Computed values

crystal  symmetry  case  method  remark  result
GaCs3Ge2O7  C2/c  -  r²SCAN  -  quadrupole coupling size (Ge) 43.6 MHz; highest NQR line (Ge) 7.12 MHz
Ti2PbSnO6  P4mm  -  MACE-MPA-0+D3(BJ) (machine-learned potential)  -  lowest optical phonon at the zone centre (negative if imaginary) 30.73 cm⁻¹
Si3H10Cl2N2O4  P-1  -  DFT-LDA  doubtful  hole mass (harmonic mean over directions) 4.164 m_e
orthorhombic IrGe(001)/cubic BAs(110)  -  -  r2SCAN+rVV10  this method failed a lab check: work of separation  work of separation 1.77 J/m²
Sn2TeSe6  C2/m  ultrathin sheet, 2-layer slab  rVV10  -  cleavage energy 0.39 J/m2
(11-20)-oriented Ga2Ni2LaMg surface  P-3m1  slab thickness = 6.3 Å  vdW-DF-C09  -  work function 3.64 eV
YbHfRh2  P4/mmm  -  r²SCAN  -  states at the Fermi level per eV per atom of its element (Yb 5d) 0.28; states at the Fermi level per eV per atom of its element (Yb 4f) 3.53; states at the Fermi level per eV per atom of its element (Hf 5d) 0.34; states at the Fermi level per eV per atom of its element (Rh 4d) 0.37
Fe2Ni6Rh  C2/m  -  r²SCAN  -  site moments (Fe) 3.14 μB; site moments (Rh) 0.79 μB